Crystal; Space group; Case; Theory; Remark; Result; measured
Y2RuSn2; C2/m; -; DFT-r2SCAN; -; formation energy per atom -0.70 eV per atom; -
Ti6FeCo; Amm2; -; DFT-r2SCAN; -; "Vzz(Fe) 4.14 ×10²¹ V/m²; asymmetry parameter of the electric field gradient at Fe 0.10; Vzz(Co) 6.98 ×10²¹ V/m²; asymmetry parameter of the electric field gradient at Co 0.28; Co quadrupolar coupling constant CQ (absolute value) 70.9 MHz; Co NQR frequency ν_NQR (highest line) 15.1 MHz"; -
CrTaTe4; C2/m; -; r2SCAN+rVV10; -; "chromium 3d occupation number per atom 4.9; occupied Cr 3d band center relative to the Fermi level -2.34 eV; tantalum 5d occupation number per atom 3.9; occupied Ta 5d band center relative to the Fermi level -3.09 eV; tellurium 5s occupation number per atom 1.8; occupied Te 5s band center relative to the Fermi level -11.41 eV"; -
Fe3Zn22; C2/m; -; DFT-r2SCAN; -; "magnetic polarization J 0.18 T; spin polarisation at the Fermi level -34 %"; -
Cs(C2HO4)(C2H2O4)·2H2O; P-1; -; r2SCAN+rVV10; -; "electron effective mass along the b axis 2.0 m_e; me* at 4° from a 24 m_e"; -
NaInS2; R-3m; -; r2SCAN's bands fitted to HSE06's (with spin-orbit coupling); -; energy gap Eg of the band structure used, at the HSE06+SOC level 2.81 eV; -
β-ruthenium tetraphosphide; P-1; C atom occupying a P lattice site, 2i position, fractional coordinates 0.27, 0.43, 0.45; r2SCAN with HSE06 band edges; further charges may be stable; spectral width of the emission at T = 300 K (e⁻ capture, initial q = 0) 0.33 eV; -
ScFe2GeC; Cmcm; -; DFT-r2SCAN; -; "average net Bader charge per Sc atom 1.73 e; average net Bader charge per Fe atom 0.23 e; average net Bader charge per Ge atom -0.66 e; average net Bader charge per C atom -1.53 e"; -
Fr2KScI6; Fm-3m; -; DFT-HSE06; -; theoretical band-gap energy 3.53 eV; -
CdPbBr6; R-3; -; DFT-r2SCAN; -; "ρ 5.290 g cm⁻³; mean nearest-neighbour (NN) spacing 2.756 Å; a 6.810 Å; c lattice constant 18.74 Å; average nearest-neighbor distance at the 6-coordinate Pb site 2.752 Å"; -
Sr3Ir4Sn4; I-42m; neutral Sr monovacancy, supercell size: 33 atoms; MS-PBEl; -; near-Fermi-level density of states (DOS, window half-width ≈ 0.4 eV) 0.513 states/eV per atom; -
TbAuIn; P-62m; -; DFT-r2SCAN; -; bulk modulus B0 94 GPa; -
NbPd2Pt; Pmmn; -; DFT-r2SCAN; -; "volume-specific absorption cross-section σ_abs/V of a small sphere in H₂O (400–700 nm) 7.6 μm²/μm³; volume-specific absorption cross-section σ_abs/V of a small sphere in H₂O (700–1350 nm) 3.2 μm²/μm³"; -
vertical Bi2Se3/Sb2Te3 heterostructure of monolayers; -; -; r2SCAN+rVV10 with HSE06 band edges; "unreliable, as it has next to no gap; this method failed a lab check: barrier for holes"; Ev(bottom layer) - Ev(top layer) 0.811 eV; -
Ti4O5; I4/m; +3% uniaxial strain along [001]; PET-OMAD-S (machine-learned potential); -; "strain energy 11.18 meV/atom; axial stress under uniaxial loading (tensile positive) 11.64 GPa"; -
Ba2Tb2Co4O11; P2; -; r2SCAN+U; -; "Bader volume averaged over Ba sites 20.9 Å3; Bader volume averaged over Tb sites 13.3 Å3; Bader volume averaged over Co sites 8.1 Å3; Bader volume averaged over O sites 11.6 Å3"; -
NiRhGe2; Pmc21; -; DFT-r2SCAN; -; "ρ 8.96 g cm⁻³; energy relative to competing phases 0 meV/atom; atomisation energy per atom 4.88 eV per atom; electronic DOS g(EF) 0.36 per eV per atom"; -
Tl2CaOsO6; C2/m; -; r2SCAN shifted to the HSE06 gap; -; "refractive index in the long-wavelength limit 3.01; optical permittivity ε_opt 9.06; index of refraction at 589 nm 4.70; Δn(λ → ∞) 0.047; birefringence at a wavelength of 589 nm 0.138; lowest photon energy with direct absorption coefficient α_dir ≥ 1 μm⁻¹ 1.87 eV"; -
zinc-blende ZnS; -; Ti diffusing interstitially, q=+1, unpaired electrons: 3; DFT-HSE06; "If the spin changes on the way, to 1 unpaired electrons, the barrier in r2SCAN could be as low as 1.22 eV; If the spin changes on the way, to 1 unpaired electrons, the barrier in HSE06 could be as low as 1.34 eV; this method missed its lab check"; E_mig for diffusion in three dimensions 1.52 eV; -
Au2PdAl; P4/mmm; -; DFT-r2SCAN; -; electronic density of states at the Fermi level N(EF) 0.47 per eV per atom; -
monoclinic Na2Co2TeO6; -; -; DFT-HSE06; -; theoretical band-gap energy 3.00 eV; -
Cs2SO4; Pnma; -; HSEsol; -; formation energy per atom -2.02 eV per atom; formation enthalpy -1443 kJ/mol, or -2.137 eV/atom (orthorhombic)
Ba2ZnSb2; Ibam; Zn diffusing interstitially, ion charge: 2, path: the easiest; HSE06 on a learned potential's paths; -; migration energy 0.88 eV; -
Y3O3Te; R-3; -; DFT-r2SCAN; -; cell volume per atom 19.6 Å³ per atom; -